Computed values

the study of a defect in HSE06 (with r²SCAN's lattice and size correction) run on Al3GaO6 (Cm), H interstitial (H_{i}) finished: formation energy of interstitial H⁺ at the valence band maximum (HSE06, relative to H2 gas) = -1.90 eV